- MgBaF2I2 (space group No. 8): RPBE cell volume V (24 atoms) 742.1 Å³
- BiZr (space group No. 63): vdW-DF-cx cell volume V 590.9 Å³, number of formula units Z 12
- Ruddlesden-Popper ZrBa2O4 (space group No. 139): DFT-PBEsol cell volume V (14 atoms) 232.1 Å³
- AlLu2CaO (space group No. 123): DFT-HSE06 cell volume V (5 atoms) 101.8 Å³
- half-Heusler MnNiSb (space group F-43m): vdW-DF-cx cell volume V (Z = 4) 199.1 Å³
- Sn2Ge2S3Te (space group No. 6): r²SCAN+rVV10 cell volume V 200.0 Å³, number of formula units Z 1
- Pb5MgSe6 (space group No. 155): DFT-PBEsol cell volume V (hexagonal axes) 1189 Å³, number of atoms in the cell 36
- Cd3PdLi (space group No. 63): DFT-r2SCAN cell volume V 357.0 Å³, number of formula units Z 4
- Mg2SSe (space group No. 166): PET-OMAD-S+D3(BJ) (machine-learned potential) cell volume V (hexagonal axes) 216.6 Å³, number of formula units Z 3, volume per atom 18.05 Å³
- WTaAl2 (space group Cmmm): MS1 cell volume V 126.2 Å³, number of atoms in the cell 8
- AlPtW2Mo3Ti (space group No. 6): PET-OMat-S (machine-learned potential) cell volume V (8 atoms) 125.2 Å³
- VP (space group No. 62): DFT-HSE06 cell volume V (8 atoms) 103.2 Å³, volume per atom 12.91 Å³